With r2SCAN+rVV10, we obtain for hexagonal Pr₅AgSn₃ intermetallic [#193] a volume of the unit cell of 540.0 Å³ and a number of atoms in the cell of 18.

Calculations on tetragonal Cl₄OW [#79] with MS2 yield a unit cell volume of 319.2 Å³ and a number of formula units Z of 2.